First-principles data

Within DFT-PBEsol, NaMgP (sodium magnesium phosphide) (P4/nmm) is found to have a conventional cell volume (Z = 2) of 126.7 Å³.
Within DFT-PBEsol, Li2HfF6 (lithium hafnium fluoride) (P-31m) is found to have a unit-cell volume (Z = 1) of 98.93 Å³.
GaAl2P3 (gallium aluminum phosphide) (I-4m2) was studied in DFT-r2SCAN, where its volume of the conventional unit cell equals 244.9 Å³ and its number of formula units Z equals 2.
Within PET-OMat-S (machine-learned potential), Ru4HfZrSi4 (ruthenium hafnium zirconium silicide) (P4/mmm) is found to have a unit cell volume of 156.2 Å³, a number of atoms in the cell of 10 and a volume per atom of 15.62 Å³.
RbSb(CO3)2 (C2/c) was studied in DFT-r2SCAN, where its unit cell volume equals 632.0 Å³ and its number of formula units Z equals 4.
Within MACE-MPA-0 (machine-learned potential), HfTiNb2Si8 (hafnium titanium niobium silicide) (Imm2) is found to have a cell volume of 362.9 Å³, a number of formula units Z of 2 and a volume per atom of 15.12 Å³.
Within r²SCAN+D3(BJ), SbSBr (P3m1) is found to have a unit-cell volume (Z = 1) of 84.21 Å³ and a volume per atom of 28.07 Å³.
Within DFT-r2SCAN, intermetallic MgTi2Pt4Zn (R-3m) is found to have a unit cell volume (hexagonal axes, 24 atoms) of 366.8 Å³ and a volume per atom of 15.28 Å³.